| Formula | Symmetry | System | Functional | Result |
|---|---|---|---|---|
| IrCuSn4 | I4/mcm | - | r²SCAN | field gradient Vzz (Cu) -4.31 ×10²¹ V/m²; field gradient's asymmetry (Cu) 0.00; quadrupole coupling size (Cu) 22.9 MHz; highest NQR line (Cu) 11.5 MHz; field gradient Vzz (Sn) -4.35 ×10²¹ V/m²; field gradient's asymmetry (Sn) 0.95 |
| trigonal BaZrTeO₆ | P3̄1c, trigonal | absolute temperature 300 K | r²SCAN | lattice thermal conductivity (a) 4.5 W/(m K); lattice thermal conductivity (b) 4.5 W/(m K); lattice thermal conductivity (c) 2.8 W/(m K) |